Computed values

[DFT (PBEsol)] tetragonal TiNbO4 [P-4m2, no. 115]: cell volume V (6 atoms) = 60.35 Å³
[DFT (r2SCAN)] Ga8P4As3Sb [P3m1]: unit-cell volume (16 atoms) = 354.9 Å³
[LAK] hexagonal NaBaP [P-62m, no. 189]: volume of the unit cell = 258.9 Å³, number of formula units Z = 3, volume per atom = 28.77 Å³
[DFT (PBE)] monoclinic ordered Na2Si0.5Ge0.5O3 [Cm, no. 8]: volume of the unit cell = 332.7 Å³, number of atoms in the cell = 24, volume per atom = 13.86 Å³
[MACE-MPA-0 (machine-learned potential)] monoclinic CuNbO3 [P21/c, no. 14]: volume of the unit cell (Z = 4) = 233.0 Å³
[DFT (r2SCAN)] monoclinic Zr2NiAs [P21/m, no. 11]: unit-cell volume = 141.1 Å³, number of formula units Z = 2
[PET-MAD-S 1.6 (machine-learned potential)] wurtzite HgTe [P63mc]: unit cell volume = 142.4 Å³, number of formula units Z = 2
[SevenNet-0 (machine-learned potential)] δ-cesium lead triiodide [Pnma, no. 62]: unit-cell volume = 987.6 Å³, number of formula units Z = 4
[DFT (PBEsol)] cubic Tl2SnF6 [Fm-3m, no. 225]: conventional cell volume = 642.8 Å³, number of atoms in the cell = 36
[DFT (r2SCAN)] V12O13 [R-3]: unit cell volume (hexagonal axes, 75 atoms) = 763.5 Å³
[r2SCAN+rVV10] CuNbI6 [Amm2]: cell volume V (32 atoms) = 1155 Å³, volume per atom = 36.09 Å³
[r2SCAN-L] orthorhombic Al2BAs2Sb [Imm2, no. 44]: conventional cell volume (Z = 2) = 256.3 Å³
[DFT (r2SCAN)] cubic Zr3Al3C [Fd-3m, no. 227]: unit cell volume = 1903 Å³, number of atoms in the cell = 112
[DFT (r2SCAN)] monoclinic LaN2 [C2/c, no. 15]: cell volume V (Z = 4) = 177.4 Å³
[DFT (r2SCAN)] Co24OsPt23 [Cm]: conventional cell volume = 1281 Å³, number of formula units Z = 2
[DFT (r2SCAN)] tetragonal ZrTi2N3 [I4/mmm, no. 139]: volume of the unit cell = 125.9 Å³, number of formula units Z = 2
[r2SCAN+rVV10] rhombohedral Sc3RhO6 [R-3, no. 148]: volume of the conventional unit cell (hexagonal axes, 60 atoms) = 691.8 Å³, volume per atom = 11.53 Å³
[DFT (r2SCAN)] monoclinic NaSc2Te4 [P2/m, no. 10]: volume of the conventional unit cell = 222.5 Å³, number of atoms in the cell = 7
[MACE-MPA-0 (machine-learned potential)] fcc cobalt: volume of the unit cell = 43.60 Å³, number of atoms in the cell = 4
[OFR2] orthorhombic Ti2PtAu [Cmmm, no. 65]: cell volume (8 atoms) = 124.9 Å³, volume per atom = 15.61 Å³
[DFT (r2SCAN)] Nb2P5 [P21/m]: conventional cell volume = 224.4 Å³, number of atoms in the cell = 14
[r2SCAN+rVV10] tetragonal K2TeAt4 [I4/mmm, no. 139]: cell volume (Z = 2) = 639.5 Å³, volume per atom = 45.68 Å³
[EAM (force field)] TiAl3 [Pmmm] (remark: doubtful: it relaxed to a cell whose proportions differ from the given one's by over 8%): unit-cell volume (4 atoms) = 68.48 Å³, volume per atom = 17.12 Å³
[DFT (r2SCAN)] tetragonal Sr2NiMnO5 [P4/mmm, no. 123]: unit-cell volume = 106.7 Å³, number of atoms in the cell = 9